| Compound | Symmetry | Theory | Permittivity at 633 nm (ε1) | Permittivity at 633 nm (ε2) |
|---|---|---|---|---|
| TaPtZn | P-62m | r2SCAN | 8.8 | 26 |
| Ca2MgZn5 | Cmcm | r2SCAN | -14 | 11 |
| Hf6WZn5 | Cmmm | r2SCAN | 7.4 | 25 |
| Mg17In12 | I-43m | r2SCAN | -37 | 25 |
| CuSbS | Pmn21 | r2SCAN | 0.19 | 17 |
| TiRhPdCu | Pmmm | r2SCAN | 17 | 59 |
| Ti4Ru5Ge | P4/mmm | r2SCAN | 24 | 34 |
| La3Co2 | R-3c | r2SCAN | -0.01 | 25 |
| La3Pt2Zn4 | C2/m | r2SCAN | -12 | 10 |
| CoGa2 | I4/mmm | r2SCAN | -0.69 | 15 |
| CaYZn | I4mm | r2SCAN | -4.5 | 11 |
| Ca2MgZn4In3 | P-4m2 | r2SCAN | 0.46 | 21 |
| Mg6GaSi | Amm2 | r2SCAN | -12 | 27 |
| La4Y3Mg | P4/mmm | r2SCAN | -6.0 | 20 |
| Sc3AuN | Imma | r2SCAN | 5.4 | 11 |
| CaAg8Ga4 | I4/mmm | r2SCAN | -18 | 23 |